Simulation summary

tetragonal ordered Ba₀.₇₅Sr₀.₂₅F₂ [I4/mmm] | r²SCAN | hole effective mass in the ab plane 5.1 m_0 | hole effective mass along the c axis 4.9 m_0
TaV4B4 [I4/mmm] | r²SCAN | heat of formation -0.7 eV atom⁻¹
K4Ru2OCl10 [I4/mmm] | r²SCAN+rVV10 shifted to the HSE06 gap | static refractive index n(0) 2.31 | electronic part of the relative permittivity (εel) 5.34 | birefringence in the long-wavelength limit 1.063 | birefringence Δn at 589 nm 3.071 | absorption threshold for vertical transitions at α = 1 μm⁻¹ 1.83 eV | calculated energy difference ΔE (absorption onset minus band gap) 0.26 eV
triclinic C₁₁H₁₅N₅S [P1̄] | r²SCAN+rVV10 | shear modulus 6.0 GPa | Young's modulus 15.9 GPa | Poisson ratio 0.32 | calculated density 1.42 g/cm³ | bulk modulus of elasticity 13.5 GPa | universal anisotropy index A^U 2.2
orthorhombic Ba₂Bi₂O₅ [Ima2], cell parameters taken from Ba₂In₂O₅ | PBEsol | lowest zone-center optical phonon frequency (negative if imaginary) -177.7 cm-1
Ta2S [P4/nmm] | r²SCAN+rVV10 | DOS at the Fermi level 0.61 per eV per atom
trigonal Cu₂Ir [P3̄m1] | PET-OMat-S (machine-learned potential) | bulk elastic modulus 202 GPa
ErCuS2 [Pnma], Ni on Cu's site, in the growth that favours it most | r²SCAN with HSE06 band edges | defect formation energy E^f for a mid-gap Fermi level 0.58 eV